Computed values

[r2SCAN] cubic AuMgY₄ (F4̄3m, No. 216): Mg local moment = 0.04 Bohr magnetons
[r²SCAN+rVV10] monoclinic EuKGeS₄ (P2₁, No. 4): Eu local moment = 6.35 Bohr magnetons
[r²SCAN+rVV10] rhombohedral MgCe₃K₃Se₈ (R3̄m, No. 166): Ce local moment = 0.42 Bohr magnetons
[r2SCAN] hexagonal TaAm₃O₆Cl₃ (P6₃/m, No. 176): Am local moment = 5.26 Bohr magnetons, O local moment = -0.07 Bohr magnetons
[r2SCAN] Cs2PuO2F4 (C2/m): Pu local moment = 1.66 Bohr magnetons, O local moment = -0.10 Bohr magnetons
[r2SCAN] NbCr3Ga2C2 (P3m1): Nb local moment = -0.09 Bohr magnetons
[r²SCAN+U+rVV10] rhombohedral Mn₃Ag₄CsCl₁₂ (R32, No. 155): Mn local moment = 4.31 Bohr magnetons
[r²SCAN+rVV10] monoclinic UTl₄Se₄ (C2/m, No. 12): U local moment = 2.00 Bohr magnetons
[r2SCAN] cubic Eu₄LiB₃N₆ (Im3̄m, No. 229): Eu local moment = 6.72 Bohr magnetons
[r2SCAN] Y8Mg (Fmmm): Mg local moment = 0.05 Bohr magnetons
[r2SCAN] rhombohedral Zn₃CaRb₂F₁₂ (R3̄m, No. 166): Zn local moment = 0.23 Bohr magnetons
[r2SCAN] cryolite-type CuNa₃F₆: Cu local moment = 1.22 Bohr magnetons